Q: What does PBE (five facets) give for L12-structured Hf3In with the In-richness parameter set to 1?
A: The fraction of the surface made up of the dominant crystal faces is 53.7 %, the averaged work function is 4.17 eV and the averaged surface stress is 0.460 N/m.